Computed values

Calculations on YScCr2O6 (R3) with r2SCAN+U and HSE06 (remark: signs depend on the cell's orientation) yield a piezoelectric stress coefficient (e11) of -0.34 C/m², a piezoelectric stress coefficient (e14) of 0.06 C/m², a piezoelectric stress coefficient (e15) of -0.10 C/m², a piezoelectric stress coefficient (e22) of 0.31 C/m², a piezoelectric stress coefficient (e31) of -0.28 C/m² and a piezoelectric stress coefficient (e33) of -2.11 C/m².

With r2SCAN+rVV10 and r2SCAN, we obtain for Mg2HgCdSe4 (I-42m) (remark: signs depend on the cell's orientation) a piezoelectric stress coefficient (e14) of -0.26 C/m² and a piezoelectric stress coefficient (e36) of -0.28 C/m².

With r2SCAN+U and HSE06, we obtain for SrNi2V2O8 (I41cd) (remark: signs depend on the cell's orientation) a piezoelectric stress coefficient (e15) of -0.24 C/m², a piezoelectric stress coefficient (e31) of -0.25 C/m² and a piezoelectric stress coefficient (e33) of -0.76 C/m².

With r2SCAN+rVV10 and r2SCAN, we obtain for BaAu2SiSe3S (P1) (remark: signs depend on the cell's orientation) a piezoelectric stress coefficient (e21) of -0.01 C/m², a piezoelectric stress coefficient (e22) of -0.07 C/m², a piezoelectric stress coefficient (e23) of -0.09 C/m², a piezoelectric stress coefficient (e24) of 0.07 C/m², a piezoelectric stress coefficient (e25) of 0.04 C/m² and a piezoelectric stress coefficient (e26) of -0.17 C/m².

With r2SCAN+rVV10 and r2SCAN, we obtain for MgSnAsP (I212121) (remark: signs depend on the cell's orientation) a piezoelectric stress coefficient (e14) of 0.11 C/m², a piezoelectric stress coefficient (e25) of 0.11 C/m² and a piezoelectric stress coefficient (e36) of 0.10 C/m².

With r2SCAN+U and HSE06, we obtain for Ti2O2F3 (Cc) (remark: signs depend on the cell's orientation) a piezoelectric stress coefficient (e31) of -0.53 C/m², a piezoelectric stress coefficient (e32) of -0.26 C/m², a piezoelectric stress coefficient (e33) of -0.24 C/m² and a piezoelectric stress coefficient (e35) of 0.35 C/m².

With r2SCAN, we obtain for Sr3CaSn4O12 (Pm) (remark: signs depend on the cell's orientation) a piezoelectric stress coefficient (e31) of 0.05 C/m², a piezoelectric stress coefficient (e32) of -0.07 C/m², a piezoelectric stress coefficient (e33) of 0.06 C/m² and a piezoelectric stress coefficient (e35) of -0.02 C/m².

With r2SCAN+rVV10 and r2SCAN, we obtain for Ba2CdAs2 (Cmc21) (remark: signs depend on the cell's orientation) a piezoelectric stress coefficient (e15) of -0.07 C/m², a piezoelectric stress coefficient (e24) of -0.38 C/m², a piezoelectric stress coefficient (e31) of -0.01 C/m², a piezoelectric stress coefficient (e32) of -0.43 C/m² and a piezoelectric stress coefficient (e33) of 0.51 C/m².

Calculations on V5O12 (C2) with r2SCAN+U and HSE06 (remark: signs depend on the cell's orientation) yield a piezoelectric stress coefficient (e34) of -0.34 C/m² and a piezoelectric stress coefficient (e36) of 0.55 C/m².

Calculations on Ga3O3(PO4) (R3m) with r2SCAN (remark: signs depend on the cell's orientation) yield a piezoelectric stress coefficient (e15) of 0.56 C/m², a piezoelectric stress coefficient (e22) of 0.67 C/m², a piezoelectric stress coefficient (e31) of 0.41 C/m² and a piezoelectric stress coefficient (e33) of 0.32 C/m².

With r2SCAN, we obtain for Li2SnTeO6 (Pnn2) (remark: signs depend on the cell's orientation) a piezoelectric stress coefficient (e15) of 0.05 C/m², a piezoelectric stress coefficient (e24) of 0.54 C/m², a piezoelectric stress coefficient (e31) of -0.08 C/m², a piezoelectric stress coefficient (e32) of 0.43 C/m² and a piezoelectric stress coefficient (e33) of -0.17 C/m².

With r2SCAN+U and HSE06, we obtain for AlVMoO6 (P42nm) (remark: signs depend on the cell's orientation) a piezoelectric stress coefficient (e15) of 0.05 C/m², a piezoelectric stress coefficient (e31) of 0.29 C/m² and a piezoelectric stress coefficient (e33) of 0.79 C/m².